Calculated properties

- Fe6CoGe (space group R-3m): r2SCAN mean atoms-in-molecules (AIM) charge on Fe 0.11 e, mean atoms-in-molecules (AIM) charge on Co -0.23 e, mean atoms-in-molecules (AIM) charge on Ge -0.40 e